First-principles data

According to r2SCAN, Sc4Pt2Sn (space group P6_3/mmc, #194) has an interband contribution to ε2 at 0.5 eV of 70, an interband contribution to ε2 at 0.75 eV of 64, an interband contribution to ε2 at 1 eV of 48, an interband contribution to ε2 at 1.25 eV of 27, an interband contribution to ε2 at 1.5 eV of 19 and an interband contribution to ε2 at 2 eV of 12.
At the HISS+SOC level, SrCaI4 (space group P2/m) (remark: doubtful) shows a conduction-band effective mass of 0.61 mₑ.
According to r2SCAN+rVV10, amorphous 59HfO2-31TiO2-10SiO2 (mol%) (remark: a learned potential made the glass) has a density of 7.07 g/cc.
At the RPA@r2SCAN level, Ti2NiAu (space group P4mm, #99) shows a ΔEf of -0.36 eV/atom.
According to HSE06, Zn on Cu's site in AgCuZnSnTe4 (space group I-4) has a (+/0) CTL above the VBM of 0.44 eV and a (+/0) CTL below the CBM of 0.00 eV.
At the rVV10 level, Zr2Al3Ni (space group R-3m) shows an atomic volume of 16.8 Å3/atom.
According to r2SCAN+rVV10, Fm-3m KF(100) on Fd-3m MgSc2S4(100) has an interface separation energy of 0.445 J/m2, a shortest nearest-neighbor distance across the interface of 1.95 Å and an interfacial dipole of -2.63 eV.
According to optB86b-vdW, Sb2S2Te (space group R-3m, #166) (remark: without LO-TO splitting) has a highest-frequency Γ mode without LO–TO splitting of 251 cm-1.